Computed values

| Crystal | Symmetry | Theory | Remark | Result |
|---|---|---|---|---|
| Pt2NdSi2 | No. 129 | DFT-r2SCAN | 4f levels left out | E_above_hull 0.0 meV atom⁻¹; electronic DOS g(EF) 0.45 per eV per atom; Sommerfeld parameter γ from the bare DOS at EF 5.35 mJ/(mol K²); ρ 11.03 g/cm3; ΔEf with SOC -1.158 eV per atom |
| amorphous Fe69Ti14P17 alloy | - | DFT-r2SCAN | a learned potential made the glass; some cells are partly ordered | vibrational entropy at 300 K 3.46 k_B per atom; vibrational zero-point energy 39.1 meV atom⁻¹ |
| PtTiSi | No. 62 | PET-OMAD-S (machine-learned potential) | - | lowest optical phonon frequency at Γ (imaginary shown as negative) 78.79 cm^-1; average linear CTE at 300 K 8.732 ppm/°C; mode-averaged Grüneisen parameter at T = 300 K 1.933; heat capacity Cp at 300 K 67.53 J/(mol K); standard entropy at 298.15 K 82.29 J/(mol K) |
| ordered Ta0.25Nb0.75B | No. 8 | PBEsol+DMFT | - | Sommerfeld coefficient γ 1.296 mJ/(mol K²) |
| Ir2Nb | No. 141 | PBEsol+DMFT | - | Sommerfeld coefficient γ 4.395 mJ/(mol K²) |
| PdPtSb4 | No. 123 | PBEsol+DMFT | - | Sommerfeld coefficient γ 4.668 mJ/(mol K²) |
| Al2GaY3 | No. 164 | DFT-r2SCAN | - | E_above_hull 76 meV atom⁻¹; cohesive energy of the solid 4.23 eV per atom; electronic DOS g(EF) 0.33 per eV per atom; Sommerfeld parameter γ from the bare DOS at EF 4.68 mJ/(mol K²); ρ 4.67 g/cm3 |
| CoNa2S2 | No. 72 | DFT-r2SCAN | - | entropy of lattice vibrations at 50 K 16.0 J/(mol K); entropy of lattice vibrations at 100 K 53.5 J/(mol K); entropy of lattice vibrations at 200 K 118.0 J/(mol K); entropy of lattice vibrations at 298 K 163.0 J/(mol K); entropy of lattice vibrations at 600 K 247.0 J/(mol K); entropy of lattice vibrations at 1000 K 310.0 J/(mol K) |
| Co2NbSb | No. 225 | PBEsol+DMFT | - | Sommerfeld coefficient γ 21.492 mJ/(mol K²) |
| zircon-type ScAsO4 | - | r2SCAN, harmonic | - | ω_upper/ω_lower of the lowest phonon gap (r2SCAN, 1 if none) 1.45; r2SCAN zero-point vibrational energy 76.9 meV atom⁻¹; S_vib(298 K, r2SCAN) 103.2 J/(mol K) |
| SnNbTiB | No. 187 | DFT-r2SCAN | - | E_above_hull 72 meV atom⁻¹; cohesive energy of the solid 5.68 eV per atom; electronic DOS g(EF) 0.35 per eV per atom; Sommerfeld parameter γ from the bare DOS at EF 3.28 mJ/(mol K²); ρ 6.96 g/cm3; ΔEf with SOC -0.537 eV per atom |
| TiCrO4 | No. 14 | r2SCAN+U | - | E_above_hull 50 meV atom⁻¹; electronic DOS g(EF) 0.06 per eV per atom; Sommerfeld parameter γ from the bare DOS at EF 0.84 mJ/(mol K²); ρ 4.55 g/cm3 |
| Ga2SrB2O7 | No. 63 | DFT-r2SCAN | - | entropy of lattice vibrations at 50 K 16 J/(mol K); entropy of lattice vibrations at 100 K 58 J/(mol K); entropy of lattice vibrations at 200 K 139 J/(mol K); entropy of lattice vibrations at 298 K 210 J/(mol K); entropy of lattice vibrations at 600 K 370 J/(mol K); entropy of lattice vibrations at 1000 K 506 J/(mol K) |
| Hf2Ni9As | P4/mmm | DFT-r2SCAN | - | E_above_hull 51 meV atom⁻¹; cohesive energy of the solid 5.14 eV per atom; electronic DOS g(EF) 0.32 per eV per atom; Sommerfeld parameter γ from the bare DOS at EF 9.0 mJ/(mol K²); ρ 10.96 g/cm3; ΔEf with SOC -0.357 eV per atom |
| IrRhMg4La2 | No. 38 | DFT-r2SCAN | - | E_above_hull 5 meV atom⁻¹; cohesive energy of the solid 3.90 eV per atom; electronic DOS g(EF) 0.65 per eV per atom; Sommerfeld parameter γ from the bare DOS at EF 12.24 mJ/(mol K²); ρ 6.06 g/cm3; ΔEf with SOC -0.480 eV per atom |
| Co4Ir | No. 166 | PBEsol+DMFT | - | Sommerfeld coefficient γ 68.70 mJ/(mol K²) |
| Ta3HfMg4N8 | No. 166 | DFT-r2SCAN | - | E_above_hull 84 meV atom⁻¹; cohesive energy of the solid 6.07 eV per atom; electronic DOS g(EF) 0.21 per eV per atom; Sommerfeld parameter γ from the bare DOS at EF 8.2 mJ/(mol K²); ρ 9.15 g/cm3; ΔEf with SOC -1.355 eV per atom |
| In3Ag2NiMg3 | No. 189 | DFT-r2SCAN | - | E_above_hull 3 meV atom⁻¹; cohesive energy of the solid 2.71 eV per atom; electronic DOS g(EF) 0.35 per eV per atom; Sommerfeld parameter γ from the bare DOS at EF 7.47 mJ/(mol K²); ρ 6.70 g/cm3 |
| TiFeSbO6 | No. 102 | r2SCAN+U | - | Cv (T = 50 K) 14.4 J/(mol K); Cv (T = 100 K) 54.9 J/(mol K); Cv (T = 200 K) 125.1 J/(mol K); Cv (T = 298 K) 164.7 J/(mol K); Cv (T = 600 K) 206.1 J/(mol K); Cv (T = 1000 K) 217.8 J/(mol K) |
| ZrTiN2 | P-6m2 | DFT-PBEsol | - | standard entropy at 298.15 K 62.36 J/(mol K) |
| La3Mg2Au3Al | Amm2 | DFT-r2SCAN | - | E_above_hull 6 meV atom⁻¹; cohesive energy of the solid 3.97 eV per atom; electronic DOS g(EF) 0.69 per eV per atom; Sommerfeld parameter γ from the bare DOS at EF 14.58 mJ/(mol K²); ρ 8.09 g/cm3; ΔEf with SOC -0.765 eV per atom |
| CuPt4La2Si3 | No. 115 | DFT-r2SCAN | - | E_above_hull 5 meV atom⁻¹; cohesive energy of the solid 5.93 eV per atom; electronic DOS g(EF) 0.39 per eV per atom; Sommerfeld parameter γ from the bare DOS at EF 9.1 mJ/(mol K²); ρ 10.94 g/cm3; ΔEf with SOC -1.069 eV per atom |
| AlScSiO5 | No. 14 | PET-MAD, harmonic, at constant volume, on a structure that the potential relaxed and DFT didn't | - | harmonic phonon heat capacity at 298 K calculated with a machine-learned potential 132.0 J/(mol K) |
| tetragonal LaOF | - | DFT-r2SCAN | - | entropy of lattice vibrations at 50 K 4.8 J/(mol K); entropy of lattice vibrations at 100 K 20.1 J/(mol K); entropy of lattice vibrations at 200 K 51.6 J/(mol K); entropy of lattice vibrations at 298 K 75.9 J/(mol K); entropy of lattice vibrations at 600 K 124.5 J/(mol K); entropy of lattice vibrations at 1000 K 161.7 J/(mol K) |